Q: What does vdW-DF give for a sheet of rhombohedral graphite (C) (R-3m) (4 layers)?
A: The cleavage energy is 0.66 J m-2.

Q: What does LDA give for a sheet of Hg2SiO4 (Fddd) (2L)?
A: The cleavage energy is 0.86 J m-2.

Task: estimate the PET-OMat-S (machine-learned potential) result for a sheet of GeBi2Te4 (R3m) (1 layer) (remark: doubtful: it includes the strain energy of another functional's geometry).
Answer: cleavage energy 0.08 J m-2

Q: What does PBE+D3(BJ) give for a sheet of 2H-lead iodide (1-layer slab)?
A: The cleavage energy is 0.20 J m-2.

Q: What does PBE+D3(BJ) give for a sheet of Bi3SbTe6 (Pm) (1-layer slab)?
A: The cleavage energy is 0.45 J m-2.

Task: estimate the PBE+D3(BJ) result for a sheet of Sb2SeTe2 (R3m) (3L).
Answer: cleavage energy 0.54 J m-2

Task: estimate the rev-vdW-DF2 result for a sheet of ordered GeS0.5Se0.5 (P21/m) (3L).
Answer: cleavage energy 0.51 J m-2

Q: What does r2SCAN+D3(BJ) give for a sheet of m-gallium telluride (2L) (remark: doubtful: it includes the strain energy of another functional's geometry)?
A: The cleavage energy is 0.47 J m-2.

Task: estimate the r2SCAN+D3(BJ) result for a sheet of platinum thallium bismuth iodide (Pt4Tl2Bi3I3) (Cm) (2L).
Answer: cleavage energy 0.45 J m-2

Task: estimate the r2SCAN+D3(BJ) result for a sheet of In2Ga4SeS5 (Cm) (1 layer).
Answer: cleavage energy 0.26 J m-2

Q: What does r2SCAN+D3(BJ) give for a sheet of In4TeSeS2 (Pm) (2L)?
A: The cleavage energy is 0.23 J m-2.

Task: estimate the PBE+D3(BJ) result for a sheet of ordered In0.5Ga0.5S (R3m) (2L).
Answer: cleavage energy 0.31 J m-2

Task: estimate the PBE+D3(BJ) result for a sheet of bismuth vanadium selenide (BiVSe4) (P2/m) (2L) (remark: doubtful: the cells may differ in a second way, such as a distortion that only some of them made, so their differences needn't come from the stated change).
Answer: cleavage energy 0.52 J m-2

Q: What does rVV10 give for a sheet of alpha-germanium monosulfide (3L)?
A: The cleavage energy is 0.53 J m-2.

Task: estimate the PET-OMAD-S+D3(BJ) (machine-learned potential) result for a sheet of MgZnBr4 (C2/m) (2 layers).
Answer: cleavage energy 0.33 J m-2

Task: estimate the LDA result for a sheet of BN (P-6m2) (5 layers).
Answer: cleavage energy 0.16 J m-2

Task: estimate the MACE-MPA-0+D3(BJ) (machine-learned potential) result for a sheet of Zn2GeP2Cl2 (C2) (2L).
Answer: cleavage energy 0.37 J m-2

Q: What does rVV10 give for a sheet of TaTi2Se6 (C2/m) (1 layer)?
A: The cleavage energy is 0.45 J m-2.

Q: What does r2SCAN+D3(BJ) give for a sheet of Hf4S5Se3 (Cm) (1 layer)?
A: The cleavage energy is 0.32 J m-2.

Task: estimate the PBE+D3(BJ) result for a sheet of Sb4S3Se3 (Pmc21) (1 layer).
Answer: cleavage energy 0.62 J m-2

Task: estimate the vdW-DF-cx result for a sheet of GeSb2SeTe3 (R3m) (2L).
Answer: cleavage energy 0.53 J m-2

Q: What does rev-vdW-DF2 give for a sheet of ReSTe (R3m) (1-layer slab)?
A: The cleavage energy is 0.54 J m-2.

Q: What does PET-OMAD-S+D3(BJ) (machine-learned potential) give for a sheet of I-copper tungsten sulfide (2L)?
A: The cleavage energy is 0.61 J m-2.

Q: What does LDA give for a sheet of GeBiSbTe4 (R3m) (1-layer slab)?
A: The cleavage energy is 0.34 J m-2.